DFT results

Formula  Space group  Functional  Magnetic moment per formula unit [μB]
Al3InO6  R3, #146  r2SCAN  0.00
CClLu  C2/m, #12  r2SCAN+rVV10  0.00
BaCaO10Si4  P4/ncc, #130  r2SCAN  0.00
Ac2Br2O4Th  I4/mmm, #139  r2SCAN+rVV10  0.00